Computed values

Li4Pt3O8 (space group R-3m)
functional: r²SCAN
volume of the unit cell (hexagonal axes): 475.7 Å³
number of atoms in the cell: 45
volume per atom: 10.57 Å³

Hf$_{3}$Ir$_{5}$ (space group Pbam)
functional: r²SCAN
unit cell volume (Z = 2): 261.8 Å³

Cr$_{4}$AgZnTe$_{8}$ (space group F$\bar{4}$3m)
functional: r2SCAN+rVV10
unit-cell volume (56 atoms): 1475 Å³

SrMgS$_{2}$ (space group R$\bar{3}$m)
functional: LAK
unit cell volume (hexagonal axes): 270.9 Å³
number of atoms in the cell: 12
volume per atom: 22.58 Å³